Computed values

Within PET-OMat-S+D3(BJ) (machine-learned potential), In₂Se₆Zn₃ in R3 is found to have a cell volume (hexagonal axes, Z = 3) of 833.8 Å³.
Within r2SCAN meta-GGA, CsMnSbSe₄ in I4̄ is found to have a cell volume (14 atoms) of 495.3 Å³.